Simulation summary

B2 MgSc [Pm-3m, No. 221], (100) face
functional: DFT (r2SCAN)
r2SCAN E_ad(OH): -2.52 eV